Calculated properties

formula, symmetry, case, functional, VBM depth below vacuum [eV], experimental value
Zn3BeSe4, I-42m, "(001) slab, top layer half a layer of Zn, then 2 Se, from the bulk band edges", r2SCAN, 5.60, -
rock-salt nickel monoxide, -, "(110) slab, top layer NiO, then NiO, from the bulk band edges", r2SCAN+U, 5.75, NiO (Fm-3m): surface ionisation energy 5.4 eV
(VO)2(SO4)2·H2O, P-1, (001) slab, r2SCAN+U+rVV10, 6.82, -
Ca2Ge7O16, P-4b2, "(201) slab, top layer O, then GeO, O, O and GeO, from the bulk band edges", r2SCAN, 7.49, -